r2SCAN+U+rVV10 gives K4MnRu4(CO3)8·8H2O (space group P-1) a Pugh's ratio B/G of 2.59, a longitudinal speed of sound of 4.04 km s⁻¹, a sound velocity vT (shear mode) of 2.04 km s⁻¹, an average speed of sound of 2.29 km s⁻¹, a Debye temperature (ΘD) of 308 K and a minimum lattice thermal conductivity of 0.92 W/mK.

r2SCAN meta-GGA predicts that YZn2Ga (space group Cmcm) has an electronic density of states near the Fermi level (within about 0.2 eV) of 0.271 states/eV per atom.